Computed values

| crystal | space group | theory | result |
|---|---|---|---|
| Y2Rh5Zn2Sb | P4/mbm, No. 127 | r²SCAN | unscreened plasma energy of free electrons 3.41 eV; least unscreened plasma energy over polarisations 2.48 eV; lowest plasmon 12.85 eV; plasmonic quality −ε1/ε2 at 633 nm 0.14; sunlight absorbed by an opaque piece 43 %; daylight through a 10 nm film 27 % |
| Rb2ThBr2Cl4 | I4/mmm, No. 139 | r2SCAN+rVV10 | energy above hull 55 meV/atom; cohesive energy 4.12 eV/atom; density 3.91 g/cm³; formation energy with spin-orbit coupling -2.316 eV/atom |
| CsIn2PuCl6 | P1, No. 1 | r2SCAN+rVV10 shifted to the HSE06 gap | onset of direct absorption at 1 per μm 3.96 eV; computed onset above band gap 0.81 eV; onset of direct absorption at 10 per μm 5.69 eV; direct absorption at 589 nm 0.00 per μm; efficiency of an ideal solar cell 0.5 μm thick by direct absorption 0.5 % |
| MgCO3·3H2O | P21/c, No. 14 | r2SCAN+rVV10 | mean Bader charge (Mg) 1.78 e; mean Bader charge (H) 0.64 e; mean Bader charge (C) 2.38 e; mean Bader charge (O) -1.33 e |